[r2SCAN] YAuIn [P63/mmc]: average partial charge on yttrium by Bader partitioning = 1.71 e, average partial charge on gold by Bader partitioning = -1.48 e, average partial charge on indium by Bader partitioning = -0.23 e
[r2SCAN] monoclinic Sc5Se7 (scandium selenide) [C2/m] (remark: metallic, and in good metals electrons carry most of the heat): κ_e (Wiedemann–Franz, 300 K) = 7.2 W/(m·K), Pugh's ratio B/G = 1.93, longitudinal wave speed c_L = 5.10 km s⁻¹, transverse sound velocity = 2.82 km s⁻¹, average sound speed v_avg = 3.14 km s⁻¹, θ_D = 333 K, amorphous limit of the lattice thermal conductivity = 0.76 W/(m·K)
[HSE06] tetragonal Hf-Ir-Au compound Hf4IrAu [P4/mmm], under uniaxial strain of +3% in the [001] direction, other dimensions fixed: lowest zone-center optical phonon frequency (negative if imaginary) = 60.22 cm⁻¹
[HSE06 + spin-orbit coupling] rhombohedral ordered GeSe0.5S0.5 [R3m]: thermoelectric power of the undoped crystal at 600 K = -107 uV/K, thermoelectric power of the undoped crystal at 900 K = -83 uV/K
[r2SCAN+U] orthorhombic FeLiP3O9 [P212121]: energy separation to the next valence band of the same spin = 0.00 eV, absolute energy difference between the majority- and minority-spin VBMs = 1.65 eV
[r2SCAN] tetragonal Ni-Au-Ga compound Ni2AuGa2 [P4/mbm]: V_zz(Ni) = -1.76 ×10²¹ V/m², EFG asymmetry (Ni) = 0.78, magnitude of C_Q(Ni) = 6.89 MHz, highest nuclear quadrupole resonance frequency of nickel = 3.78 MHz, V_zz(Ga) = -3.09 ×10²¹ V/m², EFG asymmetry (Ga) = 0.30
[r2SCAN] tetragonal SrS2 (strontium sulfide) [I4/mcm]: electron effective mass in the ab plane = 0.43 m_e, effective electron mass in the c direction = 1.7 m_e
[r2SCAN+rVV10] triclinic C14H15NO5 [P-1]: E above hull = 202 meV/atom, E_coh = 4.95 eV atom⁻¹, ρ_calc = 1.49 g/cm^3